| Formula | Symmetry | Theory | Result |
|---|---|---|---|
| Na2ZnSiTe4 | I-4 | PBEsol | unit cell volume (Z = 2) 508.7 Å³; volume per atom 31.79 Å³ |
| MoAu | Cmme, #67 | PBEsol | unit cell volume 129.4 Å³; number of formula units Z 4 |
| TiCu₂Au | Pmmn, #59 | r2SCAN | unit-cell volume 112.1 Å³; number of atoms in the cell 8 |
| DyPtBi | F-43m | PET-OMat-S (machine-learned potential) | unit cell volume (12 atoms) 306.1 Å³; volume per atom 25.51 Å³ |
| ScAl₂Ge | P4/mmm, #123 | r2SCAN+rVV10 | unit cell volume 68.64 Å³; number of formula units Z 1 |
| La3Ni4P4 | Immm | r2SCAN | volume of the conventional unit cell (22 atoms) 380.8 Å³ |
| U₂Ni₂Bi | P4/mbm, #127 | r2SCAN | unit-cell volume (Z = 2) 205.6 Å³ |
| MgRuO₄ | P2/c, #13 | r2SCAN | conventional cell volume 128.2 Å³; number of formula units Z 2 |
| Cu₄CdZnGe₂S₈ | P4̄2m, #111 | r2SCAN | unit cell volume 306.6 Å³; number of formula units Z 1; volume per atom 19.16 Å³ |
| YH₃ (yttrium(III) hydride) | Pmmn, #59 | HSE06 | unit cell volume (Z = 2) 69.91 Å³; volume per atom 8.738 Å³ |
| SrAu₄As₂ | P4₂/mnm, #136 | r2SCAN | conventional cell volume 290.5 Å³; number of formula units Z 2 |
| Zn3InGa2 | C2/m | r2SCAN | unit-cell volume (24 atoms) 436.1 Å³; volume per atom 18.17 Å³ |